We ran MACE-MPA-0 (machine-learned potential) on tetragonal InMnTa$_{2}$ (No. 123) and found that its cell volume (Z = 1) is 67.10 Å³.